C7H7NO6Zn (space group C2/c) by r2SCAN+rVV10 → specific isochoric heat capacity c$_v$ at T = 298 K 0.912 J/(g K)